Crystal, Space group, Case, Functional, Result, measured
Fe, Fm-3m, pressurized to 5 GPa, PBEsol+DMFT, Sommerfeld parameter γ 7.117 mJ/(mol K²), "Fe (α, Im-3m) at ambient pressure: Sommerfeld coefficient 5.02 mJ/(mol K²) (low-temperature heat capacity)"
La2ScPd4Si3, P-4m2, -, r²SCAN, energy above the convex hull 41 meV per atom; E_coh 5.17 eV atom⁻¹; density of states at the Fermi level 0.73 per eV per atom; band value of the electronic specific heat coefficient 17.1 mJ/(mol K²); density 7.17 g/cm³, -
Ca2ZnP2, Cmc2_1, -, r²SCAN, vibrational contribution to the entropy at 50 K 11.0 J/(mol K); vibrational contribution to the entropy at 100 K 42.5 J/(mol K); vibrational contribution to the entropy at 200 K 103.5 J/(mol K); vibrational contribution to the entropy at 298 K 147.0 J/(mol K); vibrational contribution to the entropy at 600 K 230.5 J/(mol K); vibrational contribution to the entropy at 1000 K 293.5 J/(mol K), -
La2Pt2Cu, Immm, -, r²SCAN, energy above the convex hull 99 meV per atom; E_coh 5.54 eV atom⁻¹; density of states at the Fermi level 0.72 per eV per atom; band value of the electronic specific heat coefficient 8.50 mJ/(mol K²); density 10.92 g/cm³; DFT+SOC formation energy -0.903 eV atom⁻¹, -
BaMgZn2Ga, Imm2, -, r²SCAN, energy above the convex hull 60 meV per atom; E_coh 2.17 eV atom⁻¹; density of states at the Fermi level 0.53 per eV per atom; band value of the electronic specific heat coefficient 6.25 mJ/(mol K²); density 5.07 g/cm³, -
VCr2Ru, F-43m, -, r²SCAN, energy above the convex hull 97 meV per atom; E_coh 4.55 eV atom⁻¹; density of states at the Fermi level 0.87 per eV per atom; band value of the electronic specific heat coefficient 8.20 mJ/(mol K²); density 8.02 g/cm³, -
SrCuS2O6, P2_1, -, "PET-OMat, harmonic, on a structure that the potential relaxed and DFT didn't", "ω_upper/ω_lower of the lowest phonon gap (MLIP, 1 if none) 1.05; zero-point vibrational energy (ZPVE) from a machine-learning interatomic potential 77.7 meV per atom; MLIP vibrational entropy S_vib at 298 K 227 J/(mol K)", -
HoPd2Si2, I4/mmm, -, r²SCAN, energy above the convex hull 0.0 meV per atom; density of states at the Fermi level 0.42 per eV per atom; band value of the electronic specific heat coefficient 4.95 mJ/(mol K²); density 8.58 g/cm³, -
LaMgNi2, P63/mmc, -, r²SCAN, energy above the convex hull 67 meV per atom; E_coh 3.91 eV atom⁻¹; density of states at the Fermi level 0.55 per eV per atom; band value of the electronic specific heat coefficient 5.16 mJ/(mol K²); density 5.96 g/cm³, -
CrFe2Rh3, Cmmm, -, r²SCAN, energy above the convex hull 45 meV per atom; E_coh 5.02 eV atom⁻¹; density of states at the Fermi level 0.74 per eV per atom; band value of the electronic specific heat coefficient 10.50 mJ/(mol K²); density 9.61 g/cm³, -
Pd2RhTe6, C2/m, -, r²SCAN+rVV10, energy above the convex hull 68 meV per atom; E_coh 3.63 eV atom⁻¹; density of states at the Fermi level 0.32 per eV per atom; band value of the electronic specific heat coefficient 6.75 mJ/(mol K²); density 7.45 g/cm³; DFT+SOC formation energy -0.326 eV atom⁻¹, -
Zr3Ni2In3, P-62m, -, r²SCAN, energy above the convex hull 34 meV per atom; E_coh 4.65 eV atom⁻¹; density of states at the Fermi level 0.65 per eV per atom; band value of the electronic specific heat coefficient 12.24 mJ/(mol K²); density 8.00 g/cm³, -